Crystal & Symmetry & Theory & Result \\
\hline
CeAuSb2 & P4/nmm & r²SCAN & unit cell volume 203.4 Å³; number of formula units Z 2 \\
ZrS2 & P63mc & PET-OMat-S+D3(BJ) (machine-learned potential) & unit cell volume 132.3 Å³; number of formula units Z 2; volume per atom 22.05 Å³ \\